Simulation summary

Task: estimate the HSE06+D3(BJ) result for TeSe3O8 (Ama2).
Answer: me* 0.66 m₀

Task: estimate the r2SCAN+rVV10 result for NaAlTeS (Cc).
Answer: me* 0.28 m₀

Task: estimate the r2SCAN+rVV10 result for U2H2Br3Cl (P3m1).
Answer: me* 4.70 m₀

Task: estimate the r2SCAN+rVV10 result for C12H24CoN18O10 (P-1).
Answer: me* 33.00 m₀